Crystal & Space group & Case & Theory & Remark & Result \\
\hline
wurtsalt ZnZrN$_{2}$ & - & Tm substituting for Zn, in equilibrium with the competing phases the host would decompose into & r²SCAN with HSE06 band edges & further charges may be stable & formation energy at the VBM for charge state +1 -0.25 eV \\
ordered Mg$_{0.25}$Cd$_{0.75}$Te & #38 & In substituting for Cd, 2a (0, 0, 0.5), allowed μ$_{i}$ giving the lowest defect ΔH$_{f}$ & r²SCAN+rVV10 with HSE06 band edges & further charges may be stable & formation energy at the VBM for charge state +1 -0.91 eV; formation energy at the VBM for charge state -1 2.84 eV \\
BaGa$_{2}$Ge$_{2}$O$_{8}$ & #14 & Co substituting for Ga, Wyckoff 4e, fractional coordinates (0.43, 0.08, 0.73), defect formation energy minimized over allowed chemical potentials & r²SCAN with HSE06 band edges & further charges may be stable & formation energy at the VBM for charge state -1 4.28 eV \\
Ba$_{2}$Ge$_{2}$Te$_{5}$ & #33 & Br substituting for Te, 4a (0.08, 0.7, 0.55), allowed μ$_{i}$ giving the lowest defect ΔH$_{f}$ & r²SCAN+rVV10 with HSE06 band edges & - & formation energy at the VBM for charge state +1 0.04 eV; formation energy at the VBM for charge state 0 1.12 eV; formation energy at the VBM for charge state -1 2.25 eV \\
AlSb & F-43m & Al vacancy, in the growth that favours it most & r²SCAN+rVV10 with HSE06 band edges & - & formation energy at the VBM for charge state -1 3.14 eV; formation energy at the VBM for charge state -2 3.92 eV; formation energy at the VBM for charge state -3 4.82 eV \\
KDyS$_{2}$ & #166 & antisite Dy on the K sublattice, under the most favorable growth conditions for the defect & r²SCAN+rVV10 with HSE06 band edges & further charges may be stable & formation energy at the VBM for charge state +2 -4.18 eV \\
Hg$_{4}$BeSe$_{5}$ & #82 & N substituting for Se, Wyckoff position 8g (0.08, 0.82, 0.79), chemical potential limit giving the lowest defect formation energy & r²SCAN+rVV10 with HSE06 band edges & further charges may be stable & formation energy at the VBM for charge state +1 3.45 eV; formation energy at the VBM for charge state -1 3.57 eV \\
takedaite (Ca$_{3}$(BO$_{3}$)$_{2}$) & - & Ca self-interstitial, under the most favorable growth conditions for the defect & r²SCAN with HSE06 band edges & further charges may be stable & formation energy at the VBM for charge state +2 -3.68 eV; formation energy at the VBM for charge state +1 1.50 eV; formation energy at the VBM for charge state 0 6.36 eV \\
SrSi7N10 & Pc & O on N's site, site 2a at 0.2 0.16 0.33, in the growth that favours it most & r²SCAN with HSE06 band edges & - & formation energy at the VBM for charge state +1 -2.26 eV; formation energy at the VBM for charge state 0 2.21 eV; formation energy at the VBM for charge state -1 5.59 eV \\
BiPS$_{4}$ & #73 & Bi vacancy defect, Wyckoff 8e, fractional coordinates (0, 0.25, 0.36), defect formation energy minimized over allowed chemical potentials & r²SCAN+rVV10 with HSE06 band edges & further charges may be stable & formation energy at the VBM for charge state +3 -0.79 eV; formation energy at the VBM for charge state +2 -0.25 eV; formation energy at the VBM for charge state +1 0.21 eV; formation energy at the VBM for charge state 0 1.68 eV; formation energy at the VBM for charge state -1 2.62 eV; formation energy at the VBM for charge state -3 4.68 eV \\
baddeleyite-type TiO2 & P21/c & Ti vacancy, in the growth that favours it most & r²SCAN with HSE06 band edges & further charges may be stable & formation energy at the VBM for charge state +2 4.19 eV; formation energy at the VBM for charge state +1 4.80 eV; formation energy at the VBM for charge state 0 5.58 eV; formation energy at the VBM for charge state -1 7.24 eV; formation energy at the VBM for charge state -2 9.09 eV; formation energy at the VBM for charge state -4 11.92 eV \\
Cu$_{2}$InBSe$_{4}$ & #82 & Sn substituting for In, under the most favorable growth conditions for the defect & r²SCAN with HSE06 band edges & - & formation energy at the VBM for charge state +1 0.05 eV; formation energy at the VBM for charge state 0 1.19 eV; formation energy at the VBM for charge state -1 2.67 eV \\
K$_{2}$Zn(H$_{2}$P$_{2}$O$_{7}$)$_{2}$·2H$_{2}$O & #2 & O self-interstitial, under the most favorable growth conditions for the defect & r²SCAN with HSE06 band edges & - & formation energy at the VBM for charge state +2 0.45 eV; formation energy at the VBM for charge state +1 1.35 eV; formation energy at the VBM for charge state 0 3.23 eV; formation energy at the VBM for charge state -1 6.13 eV; formation energy at the VBM for charge state -2 9.45 eV \\
hexagonal antiperovskite Ba$_{3}$SbN & #194 & Sb self-interstitial, under the most favorable growth conditions for the defect & r²SCAN+rVV10 with HSE06 band edges & - & formation energy at the VBM for charge state +1 3.13 eV; formation energy at the VBM for charge state -1 3.90 eV \\
MgHgSn$_{2}$P$_{4}$ & #82 & C substituting for P, under the most favorable growth conditions for the defect & r²SCAN+rVV10 with HSE06 band edges & - & formation energy at the VBM for charge state 0 3.40 eV; formation energy at the VBM for charge state -1 3.44 eV \\
CdZnGe2P4 & I-4 & interstitial H, in the growth that favours it most & r²SCAN with HSE06 band edges & - & formation energy at the VBM for charge state +1 0.65 eV; formation energy at the VBM for charge state 0 2.33 eV; formation energy at the VBM for charge state -1 3.27 eV \\
CdBe$_{2}$Se$_{3}$ & #43 & antisite Cd on the Se sublattice, 16b position, fractional coordinates 0.03, 0.42, 0.62, optimal growth conditions for forming the defect & r²SCAN with HSE06 band edges & - & formation energy at the VBM for charge state -4 16.29 eV \\
Ti$_{2}$Ir$_{2}$BiAs & #6 & P substituting for As, 1a (0.99, 0, 0.51), allowed μ$_{i}$ giving the lowest defect ΔH$_{f}$ & r²SCAN with HSE06 band edges & - & formation energy at the VBM for charge state 0 0.46 eV \\
BiSb7Te12 & C2/m & Eu on Bi's site, in the growth that favours it most & r²SCAN+rVV10 with HSE06 band edges & further charges may be stable & formation energy at the VBM for charge state -1 0.39 eV; formation energy at the VBM for charge state -2 0.98 eV \\
orthorhombic SnSe & #62 & Se self-interstitial, under the most favorable growth conditions for the defect & r²SCAN+rVV10 with HSE06 band edges & further charges may be stable & formation energy at the VBM for charge state 0 1.84 eV; formation energy at the VBM for charge state -1 2.98 eV; formation energy at the VBM for charge state -2 3.72 eV \\
CaPdP$_{2}$O$_{7}$ & #74 & Y substituting for Ca, under the most favorable growth conditions for the defect & r²SCAN with HSE06 band edges & - & formation energy at the VBM for charge state +1 0.01 eV; formation energy at the VBM for charge state 0 2.10 eV \\
Ta$_{2}$Ni$_{3}$S$_{8}$ & #55 & Ni vacancy defect, 2a (0, 0, 0), allowed μ$_{i}$ giving the lowest defect ΔH$_{f}$ & r²SCAN with HSE06 band edges & - & formation energy at the VBM for charge state 0 1.89 eV; formation energy at the VBM for charge state -2 3.17 eV \\
InGeS$_{3}$ & #162 & S vacancy defect, under the most favorable growth conditions for the defect & r²SCAN+rVV10 with HSE06 band edges & - & formation energy at the VBM for charge state 0 1.00 eV; formation energy at the VBM for charge state -1 3.04 eV; formation energy at the VBM for charge state -2 5.05 eV \\
Mg2TeSe & Cm & Li on Mg's site, site 2a at 0.75 0 0.21, in the growth that favours it most & r²SCAN+rVV10 with HSE06 band edges & further charges may be stable & formation energy at the VBM for charge state 0 1.05 eV; formation energy at the VBM for charge state -1 1.84 eV \\
tetragonal PbTiO$_{3}$ & #99 & antisite Pb on the Ti sublattice, under the most favorable growth conditions for the defect & r²SCAN with HSE06 band edges & further charges may be stable & formation energy at the VBM for charge state 0 1.14 eV; formation energy at the VBM for charge state -1 2.90 eV; formation energy at the VBM for charge state -2 4.27 eV \\
double perovskite Ba$_{2}$MgMoO$_{6}$ & - & K substituting for Ba, under the most favorable growth conditions for the defect & r²SCAN with HSE06 band edges & - & formation energy at the VBM for charge state +1 1.66 eV; formation energy at the VBM for charge state 0 1.78 eV \\
Sr$_{7}$Hf(BO$_{3}$)$_{6}$ & #148 & O self-interstitial, under the most favorable growth conditions for the defect & r²SCAN with HSE06 band edges & further charges may be stable & formation energy at the VBM for charge state 0 2.31 eV; formation energy at the VBM for charge state -1 4.51 eV; formation energy at the VBM for charge state -2 7.19 eV \\
Ca$_{3}$BN$_{3}$ & #123 & Ca self-interstitial, under the most favorable growth conditions for the defect & r²SCAN with HSE06 band edges & further charges may be stable & formation energy at the VBM for charge state +2 2.41 eV; formation energy at the VBM for charge state +1 3.64 eV; formation energy at the VBM for charge state 0 4.89 eV \\
Ca$_{5}$Sn$_{2}$As$_{6}$ & #55 & antisite Sn on the Ca sublattice, Wyckoff position 4g (0.12, 0.24, 0), chemical potential limit giving the lowest defect formation energy & r²SCAN+rVV10 with HSE06 band edges & further charges may be stable & formation energy at the VBM for charge state +2 0.87 eV; formation energy at the VBM for charge state +1 0.70 eV; formation energy at the VBM for charge state 0 0.68 eV \\
Cu2MgSiSe2S2 & Fmm2 & Li on Mg's site, in the growth that favours it most & r²SCAN with HSE06 band edges & - & formation energy at the VBM for charge state 0 0.65 eV; formation energy at the VBM for charge state -1 0.79 eV \\
monoclinic HfO2 & P21/c & interstitial Na, in the growth that favours it most & r²SCAN with HSE06 band edges & further charges may be stable & formation energy at the VBM for charge state +1 -1.74 eV \\
Ge3Si13 & P1 & As on Ge's site, site 1a at 0.87 0.55 0.73, in the growth that favours it most & r²SCAN with HSE06 band edges & further charges may be stable & formation energy at the VBM for charge state +1 -0.18 eV; formation energy at the VBM for charge state 0 0.90 eV \\